With r2SCAN, we obtain for orthorhombic intermetallic Sc2Cu2Ga3 (space group Cmcm, orthorhombic) a reflectivity at 450 nm of 43 %, a reflectivity at 550 nm of 56 %, a reflectivity at 633 nm of 55 % and a reflectivity at 650 nm of 54 %.
With r2SCAN, we obtain for RhRuO4 (space group Cmmm) a reflectivity at 450 nm of 34 %, a reflectivity at 550 nm of 26 %, a reflectivity at 633 nm of 38 % and a reflectivity at 650 nm of 41 %.
With r2SCAN, we obtain for hexagonal intermetallic La3Pd5 (space group P-62m, hexagonal) a reflectivity at 450 nm of 45 %, a reflectivity at 550 nm of 46 %, a reflectivity at 633 nm of 45 % and a reflectivity at 650 nm of 45 %.
Calculations on AgAuSe2 (space group C2/m) with r2SCAN yield a reflectivity at 450 nm of 42 %, a reflectivity at 550 nm of 44 %, a reflectivity at 633 nm of 47 % and a reflectivity at 650 nm of 48 %.
Calculations on tetragonal intermetallic TiNb2Mo (space group P4/mmm, tetragonal) with r2SCAN yield a reflectivity at 450 nm of 57 %, a reflectivity at 550 nm of 56 %, a reflectivity at 633 nm of 58 % and a reflectivity at 650 nm of 58 %.
Calculations on rhombohedral intermetallic YCu9Ag2 (space group R-3m, rhombohedral) with r2SCAN yield a reflectivity at 450 nm of 59 %, a reflectivity at 550 nm of 61 %, a reflectivity at 633 nm of 69 % and a reflectivity at 650 nm of 71 %.
With r2SCAN, we obtain for Ca2Pt6AsP (space group Pmmn) a reflectivity at 450 nm of 53 %, a reflectivity at 550 nm of 51 %, a reflectivity at 633 nm of 52 % and a reflectivity at 650 nm of 53 %.
With r2SCAN, we obtain for hexagonal scandium zinc silicide (Sc2Zn6Si3) (space group P-62m, hexagonal) a reflectivity at 450 nm of 57 %, a reflectivity at 550 nm of 60 %, a reflectivity at 633 nm of 56 % and a reflectivity at 650 nm of 56 %.
Calculations on monoclinic titanium phosphide (Ti5P2) (space group C2/c, monoclinic) with r2SCAN yield a reflectivity at 450 nm of 53 %, a reflectivity at 550 nm of 56 %, a reflectivity at 633 nm of 57 % and a reflectivity at 650 nm of 57 %.
With r2SCAN, we obtain for Sr2RhZn3Sn4 (space group P-4m2) a reflectivity at 450 nm of 50 %, a reflectivity at 550 nm of 58 %, a reflectivity at 633 nm of 51 % and a reflectivity at 650 nm of 51 %.
With r2SCAN, we obtain for tetragonal intermetallic YIn2Sn (space group P4/mmm, tetragonal) a reflectivity at 450 nm of 70 %, a reflectivity at 550 nm of 70 %, a reflectivity at 633 nm of 69 % and a reflectivity at 650 nm of 68 %.
Calculations on tetragonal chromium manganese iron nitride (Cr2MnFeN) (space group P4/mmm, tetragonal) with r2SCAN yield a reflectivity at 450 nm of 51 %, a reflectivity at 550 nm of 53 %, a reflectivity at 633 nm of 51 % and a reflectivity at 650 nm of 50 %.
With r2SCAN, we obtain for orthorhombic scandium nickel phosphide (ScNi5P2) (space group Immm, orthorhombic) a reflectivity at 450 nm of 43 %, a reflectivity at 550 nm of 50 %, a reflectivity at 633 nm of 55 % and a reflectivity at 650 nm of 56 %.
Calculations on orthorhombic intermetallic La3Ru3Al (space group Cmcm, orthorhombic) with r2SCAN yield a reflectivity at 450 nm of 58 %, a reflectivity at 550 nm of 58 %, a reflectivity at 633 nm of 58 % and a reflectivity at 650 nm of 58 %.
Calculations on orthorhombic intermetallic MgCoAl4 (space group Pmma, orthorhombic) with r2SCAN yield a reflectivity at 450 nm of 63 %, a reflectivity at 550 nm of 61 %, a reflectivity at 633 nm of 60 % and a reflectivity at 650 nm of 60 %.
With r2SCAN, we obtain for SrPd4Si4 (space group P42/nmc) a reflectivity at 450 nm of 50 %, a reflectivity at 550 nm of 55 %, a reflectivity at 633 nm of 53 % and a reflectivity at 650 nm of 52 %.
With r2SCAN, we obtain for tetragonal intermetallic La2Ni3RhGa4 (space group P-4m2, tetragonal) a reflectivity at 450 nm of 52 %, a reflectivity at 550 nm of 58 %, a reflectivity at 633 nm of 59 % and a reflectivity at 650 nm of 58 %.
Calculations on monoclinic intermetallic HfZn2Al5 (space group C2/m, monoclinic) with r2SCAN yield a reflectivity at 450 nm of 66 %, a reflectivity at 550 nm of 66 %, a reflectivity at 633 nm of 64 % and a reflectivity at 650 nm of 64 %.
Calculations on tetragonal intermetallic CaZn2Sn2 (space group P4/nmm, tetragonal) with r2SCAN yield a reflectivity at 450 nm of 61 %, a reflectivity at 550 nm of 59 %, a reflectivity at 633 nm of 54 % and a reflectivity at 650 nm of 53 %.
Calculations on trigonal titanium oxide (Ti6O) (space group P-31m, trigonal) with r2SCAN yield a reflectivity at 450 nm of 56 %, a reflectivity at 550 nm of 57 %, a reflectivity at 633 nm of 56 % and a reflectivity at 650 nm of 57 %.
Calculations on triclinic intermetallic Ag3Zn2Al2 (space group P-1, triclinic) with r2SCAN yield a reflectivity at 450 nm of 77 %, a reflectivity at 550 nm of 76 %, a reflectivity at 633 nm of 75 % and a reflectivity at 650 nm of 75 %.
Calculations on hexagonal intermetallic Sc5Sn3 (space group P63/mcm, hexagonal) with r2SCAN yield a reflectivity at 450 nm of 48 %, a reflectivity at 550 nm of 48 %, a reflectivity at 633 nm of 55 % and a reflectivity at 650 nm of 55 %.
With r2SCAN, we obtain for rhombohedral lanthanum scandium sulfide (LaScS2) (space group R3m, rhombohedral) a reflectivity at 450 nm of 16 %, a reflectivity at 550 nm of 29 %, a reflectivity at 633 nm of 52 % and a reflectivity at 650 nm of 56 %.
With r2SCAN, we obtain for L12 LaPd3 a reflectivity at 450 nm of 50 %, a reflectivity at 550 nm of 52 %, a reflectivity at 633 nm of 49 % and a reflectivity at 650 nm of 48 %.